Calculated properties

Sn3Se3S, neutral Sn vacancy (next to 1 S and 3 Se) in a sheet, 28-atom cell by DFT-HSE06 (remark: doubtful) => ionization potential (IP) 5.19 eV
AgYS2O8 (space group C2/m, monoclinic) by DFT-r2SCAN (remark: doubtful) => hole eff. mass (directional harmonic avg.) 3.305 mₑ
sodium niobium fluoride (Na3NbF8) (space group C2/c, monoclinic) by DFT-r2SCAN => convex hull distance ΔE_hull 0.0 meV atom⁻¹, cohesive energy 4.66 eV per atom, D_calc 3.57 g/cm^3
ruthenium lithium oxide (RuLiO3) (space group Pmmm, orthorhombic) by DFT-r2SCAN => D_calc 4.580 g/cm^3, ⟨dNN⟩ 1.964 Å, unit-cell edge length a 3.064 Å, b lattice parameter 3.624 Å, lattice constant c 5.094 Å, mean distance d_avg of the 4 nearest atoms from the Li site 2.217 Å
Ag2I3Br (space group P2_1/m, monoclinic) by HSE06, with r2SCAN's spin-orbit correction => calculated cell absorber Eg 1.25 eV
intermetallic Zr4RhAg (space group Cmmm, orthorhombic) by DFT-r2SCAN => absorptive part of the interband relative permittivity at 0.5 eV 67, absorptive part of the interband relative permittivity at 0.75 eV 58, absorptive part of the interband relative permittivity at 1 eV 47, absorptive part of the interband relative permittivity at 1.25 eV 37, absorptive part of the interband relative permittivity at 1.5 eV 34, absorptive part of the interband relative permittivity at 2 eV 28
potassium sodium plutonium chloride (K2NaPuCl6) (space group P2_1/c, monoclinic) by r2SCAN+U => Pu local moment 4.71 μ_B
La4Ti3O12 (space group R-3), at 12 GPa by DFT-HSE06 => unit-cell edge length a 5.444 Å, lattice constant c 25.46 Å, D_calc 6.793 g/cm^3, ⟨dNN⟩ 1.989 Å, smallest first-neighbour distance of oxygen 1.835 Å, distance from O to its farthest first-shell neighbor 2.049 Å [lab value: La4Ti3O12 (12R, R-3) at ambient pressure: a = 5.551, c = 26.178 Å]
C14H18Co2N2O14 (space group P-1, triclinic) by r2SCAN+U+rVV10 shifted to the HSE06 gap => RI at 589 nm (vibration direction 29° from b) 1.67, index of refraction at 49° to the a-axis for a wavelength of 589 nm 1.75, 589 nm refractive index for polarization 41° off the c-axis 1.83
Mg2Cd2Te3Se (space group C2, monoclinic), free holes by HSE06 + spin-orbit coupling => thermoelectric power at 900 K and a carrier density of 1e+18 cm⁻³ 673 μV/K, thermoelectric power at 900 K and a carrier density of 1e+19 cm⁻³ 476 μV/K, thermoelectric power at 900 K and a carrier density of 1e+20 cm⁻³ 283 μV/K, thermoelectric power at 900 K and a carrier density of 1e+21 cm⁻³ 116 μV/K
Rb3O4F (space group I4/mmm) by DFT-r2SCAN => frequency of the lowest Γ-point optical mode (negative values denote imaginary frequencies) 30.26 1/cm
Li3Sc(BO3)2 (space group P2_1/c, monoclinic), at 600 K by DFT-r2SCAN => κL along a in a single 100 nm grain 3.0 W m-1 K-1, b-axis lattice thermal conductivity of a single 100 nm grain 2.3 W m-1 K-1, lattice thermal conductivity along the c axis within a single 100 nm grain 2.6 W m-1 K-1
intermetallic Hf3Ru4Zn (space group R-3m, rhombohedral) by DFT-PBEsol => average volume per atom 15.7 Å³ per atom
Ti3Be in contact with amorphous SiO2 by r2SCAN with HSE06 band edges (remark: a learned potential made the glass; doubtful) => hole barrier height 5.57 eV
intermetallic ZnAl (space group R-3m, rhombohedral) by DFT-r2SCAN => clean-limit λL (r2SCAN, SOC-corrected where applicable) 23 nm, clean-limit coherence length (r2SCAN, with any SOC correction) 2906 nm, λ⟨ω²⟩ (r2SCAN, with any SOC correction) 242 meV², logarithmic average phonon frequency ω_log 17.5 meV
Cd4BeS5 (space group I-4), S vacancy, site 2c at 0 0.5 0.25 by r2SCAN with HSE06 band edges => (2+/0) defect level above the top of the valence band 1.25 eV, (2+/0) defect level below the bottom of the conduction band 1.35 eV
strontium yttrium telluride (Sr5YTe6) (space group C2/m, monoclinic) by r2SCAN+rVV10 => yttrium 4d occupation number per atom 2.0, tellurium 5s occupation number per atom 1.8, band center ε_5s − EF of occupied Te states -12.24 eV, tellurium 5p occupation number per atom 5.2, band center ε_5p − EF of occupied Te states -3.83 eV
intermetallic MgAg4Zn2Ga2 (space group C2/m, monoclinic) by DFT-r2SCAN => elastic stiffness constant C11 98.8 GPa, elastic stiffness constant C12 85.0 GPa, elastic stiffness constant C13 74.4 GPa, elastic stiffness constant C22 109 GPa, elastic stiffness constant C23 62.6 GPa, elastic stiffness constant C33 105 GPa
FrHgCmSe3 (space group Cmcm, orthorhombic) by r2SCAN+rVV10 => heat of formation -1.39 eV per atom
bismuth aluminum oxide (BiAlO3) (space group Pmc2_1, orthorhombic), free holes by HSE06 + spin-orbit coupling => maximum PF/τ at 300 K with a Seebeck coefficient of at least 100 μV/K in magnitude 3.4 ×10¹⁰ W/(m K² s)
magnesium copper germanide (Mg2CuGe) (space group P2_1/m, monoclinic) by DFT-r2SCAN => free-carrier plasma energy without interband screening 5.23 eV, minimum principal-axis bare plasma energy ħω_p,min 3.81 eV, energy of the lowest-lying plasmon 13.99 eV, solar absorptance αs (opaque) 37 %, visible light transmittance of a 10 nm film 21 %, spectral width of the indefinite-permittivity range 0.00 eV
Li2PtH6 (space group Fm-3m), +2% uniaxial strain along [110] by DFT-r2SCAN => strain energy 0.529 meV atom⁻¹, uniaxial stress (tension positive) 1.244 GPa
NaMo3O4(PO4)3 (space group P-1, triclinic) by r2SCAN+U => electron effective mass me* at 6° from a 3.3 mₑ, effective electron mass at 10° to the b* axis 19 mₑ
P63mc GaN(10-10) on Pmn21 Cu2CdGeS4(110) by r2SCAN+rVV10 => interfacial work of separation 0.794 J/m2, minimum atom–atom distance between film and substrate 1.87 Å, interface dipole Δ 0.330 eV